Simulation summary

Sr$_2$Pt$_2$O$_7$ (space group Fd-3m) by r2SCAN → elastic stiffness C11 230 GPa, elastic stiffness C12 121 GPa, elastic stiffness C44 81.9 GPa
Ti in place of Ni at the interface of NiSi2(111) on Si(111), type B, 1.95×10¹⁴ per cm² by r2SCAN (remark: another sort of site lies lower; an idealized interface; this method failed its lab check) → dopant energy at the interface relative to that in bulk NiSi$_2$ -0.18 eV, change in electron barrier height upon doping -0.57 eV
Na$_2$Cu$_2$BrClI$_2$ (space group P3m1), periodic 2/2 multilayer by HSE06 → conduction-band effective mass 0.31 m_e
Ca$_4$AsPO (space group I4mm) by r2SCAN → n (E ⊥ c) 2.618, refractive index for light polarized along the c axis 2.530